Calculations on tetragonal La₂NiIr₄Ge₃ (P4̄m2) with DFT-r2SCAN yield an energy above the hull (EAH) of 28 meV/atom, an atomization energy per atom of 6.02 eV per atom, a density of states at the Fermi level of 0.49 per eV per atom, a bare Sommerfeld coefficient of 11.7 mJ/(mol K²), a ρ of 12.01 g cm⁻³ and a ΔE_f with SOC of -0.746 eV per atom.